According to r2SCAN, a (110) slab of tetragonal WPd8 (I4/mmm) (d_slab = 5.8 Å) has a DOS within ~0.2 eV of E_F of 0.665 states/eV per atom. According to HISS, AlW3 (P4/mmm) has a DOS within ~0.2 eV of E_F of 0.468 states/eV per atom and a mean Fermi velocity ⟨v_F⟩ of 6.652 10⁵ m/s. According to LDA, monoclinic In2AlBi3 (Cm) has a DOS within ~0.2 eV of E_F of 0.407 states/eV per atom. According to HSE03, tetragonal ScAgGe2 (P4/nmm) has a DOS within ~0.2 eV of E_F of 0.416 states/eV per atom. According to r²SCAN+D3(BJ), a 2D sheet of tetragonal titanium monotelluride (TiTe) (P4/nmm) (1L) has a DOS within ~0.2 eV of E_F of 0.794 states/eV per atom. At the WC level, tetragonal Rh3Sn (I4/mmm) shows a DOS within ~0.2 eV of E_F of 1.315 states/eV per atom, a mean Fermi velocity ⟨v_F⟩ of 2.051 10⁵ m/s and an E − E(P63/mmc) of 0.89 meV atom⁻¹. At the r²SCAN+rVV10 level, tetragonal Hf5Te4 (I4/m) shows a DOS within ~0.2 eV of E_F of 0.546 states/eV per atom. At the HSE06 level, Nb5Au (P4/mmm) shows a DOS within ~0.2 eV of E_F of 0.781 states/eV per atom. According to SCAN+rVV10, orthorhombic AuIn3 (Pmm2) has a DOS within ~0.2 eV of E_F of 0.405 states/eV per atom and a mean Fermi velocity ⟨v_F⟩ of 13.00 10⁵ m/s. At the LDA level, D019 Ni3Sn shows a DOS within ~0.2 eV of E_F of 0.596 states/eV per atom. At the r2SCAN level, trigonal VWCN (P3m1) (+1.6% axial strain in the [1-100] direction) shows a DOS within ~0.2 eV of E_F of 0.532 states/eV per atom, a strain energy of 3.200 meV atom⁻¹ and a stress along the uniaxial loading direction (positive for tension) of 6.099 GPa. According to PBEsol, rhombohedral RhCoPt2 (R-3m) has a DOS within ~0.2 eV of E_F of 1.406 states/eV per atom, a mean Fermi velocity ⟨v_F⟩ of 3.402 10⁵ m/s, a spin polarisation near the Fermi level of -7.75 % and a largest on-site spin moment of 1.890 μ_B. According to PBEsol+SOC, cubic Ba2PtNiS6 (Fm-3m) has a DOS within ~0.2 eV of E_F of 1.014 states/eV per atom. At the HSE06 level, trigonal Pd2AuTe6 (P-31m) ((0001) in-plane biaxial strain of -1.2%) (remark: doubtful) shows a DOS within ~0.2 eV of E_F of 0.446 states/eV per atom. According to LDA, trigonal TiMo2Se6 (P3m1) ((0001) in-plane biaxial strain of -1%) has a DOS within ~0.2 eV of E_F of 0.169 states/eV per atom, a strain energy of 2.568 meV atom⁻¹ and an average in-plane normal stress (+ tensile, − compressive) of -2.074 GPa. According to LAK, infinite-layer LaNiO2 (pressure: 10 GPa) has a DOS within ~0.2 eV of E_F of 0.118 states/eV per atom, a spin polarisation near the Fermi level of 59.04 % and a largest on-site spin moment of 0.995 μ_B. At the LDA level, tetragonal PtPdNi2Si2 (P4mm) (+1.6% axial strain in the [001] direction) shows a DOS within ~0.2 eV of E_F of 0.164 states/eV per atom, a strain energy of 2.629 meV atom⁻¹ and a stress along the uniaxial loading direction (positive for tension) of 4.285 GPa. According to optB86b-vdW+U, tetragonal GdSnN (P4/nmm) has a DOS within ~0.2 eV of E_F of 0.511 states/eV per atom, a spin polarisation near the Fermi level of 8.08 % and a largest on-site spin moment of 6.828 μ_B. According to SG4, orthorhombic W4Ru3Ir (Fmm2) has a DOS within ~0.2 eV of E_F of 0.974 states/eV per atom. At the r²SCAN-L level, hexagonal Mo2Cu3Ni3 (P-6m2) shows a DOS within ~0.2 eV of E_F of 1.305 states/eV per atom. According to LDA, NbWMo (P3m1) (at 16 GPa) has a DOS within ~0.2 eV of E_F of 0.468 states/eV per atom and a mean Fermi velocity ⟨v_F⟩ of 8.513 10⁵ m/s. At the r²SCAN-L level, LaCaSi4 (P-3m1) (on the lattice of SrCaSi4) shows a DOS within ~0.2 eV of E_F of 0.353 states/eV per atom. At the r2SCAN level, tetragonal Ta3Mo4 (I4/mmm) shows a DOS within ~0.2 eV of E_F of 0.504 states/eV per atom. At the HSE12s+SOC level, rhombohedral InCu3O2 (R-3m) shows a DOS within ~0.2 eV of E_F of 0.032 states/eV per atom.